Sr₂ZnAsP [Cmc2₁, #36] by r2SCAN+rVV10 → one-dimensional rms displacement of Sr atoms at 0 K 0.044 Å, one-dimensional rms displacement of Zn atoms at 0 K 0.052 Å, one-dimensional rms displacement of As atoms at 0 K 0.043 Å, one-dimensional rms displacement of P atoms at 0 K 0.053 Å
NiScF₅ [C2/c, #15] by r2SCAN+U → one-dimensional rms displacement of Ni atoms at 0 K 0.039 Å, one-dimensional rms displacement of Sc atoms at 0 K 0.042 Å, one-dimensional rms displacement of F atoms at 0 K 0.066 Å